compound & space group & functional & unit cell volume [Å³] & number of atoms in the cell \\
\hline
tetragonal Mn8Co & I4/mmm, #139 & r2SCAN & 254.0 & 18 \\